We ran PBEsol on Na2MoO2Te2 [#15] and found that its first-shell ⟨d⟩ at the Te site is 2.569 Å.